Calculated properties

With sX-LDA, we obtain for tetragonal FeSe2Zn (P-4m2, no. 115) (remark: not the ground state) a magnetic moment of 4.0 μB/formula unit. With DFT-HSE06, we obtain for hexagonal LiLuO2 (P63mc, no. 186) a magnetic moment of 0.00 μB/formula unit. Calculations on monoclinic BaO9Te3 (P21/m, no. 11) with DFT-HSE06 yield a magnetic moment of 0.00 μB/formula unit. Calculations on Sr2NiCoO6 (P4/mmm) with DFT-PBE (remark: another spin order may be lower) yield a magnetic moment of 3.99 μB/formula unit. Calculations on Bh CoPt with revPBE yield a magnetic moment of 2.21 μB/formula unit. With DFT-r2SCAN, we obtain for hexagonal P2SV3 (P63/mmc, no. 194) a magnetic moment of 0.00 μB/formula unit. With r²SCAN+U, we obtain for rhombohedral MnO6SrZr2 (R3, no. 146) a magnetic moment of 0.00 μB/formula unit. Calculations on monoclinic nickel(II) thiocyanate (C2/m, no. 12) with r²SCAN+rVV10 yield a magnetic moment of 0.00 μB/formula unit. Calculations on cubic BaBi4Cs3O12 (Im-3m, no. 229) with r²SCAN+rVV10 yield a magnetic moment of 0.00 μB/formula unit. Calculations on CsSnS3 (P-1) with DFT-HSE06 yield a magnetic moment of 0.00 μB/formula unit. With DFT-PBEsol, we obtain for monoclinic CoCu3Mg2O6 (Pm, no. 6) (remark: another spin order may be lower) a magnetic moment of 1.54 μB/formula unit. With DFT-r2SCAN, we obtain for monoclinic Li2O8P2V (Cc, no. 9) (remark: another spin order may be lower) a magnetic moment of 1.00 μB/formula unit.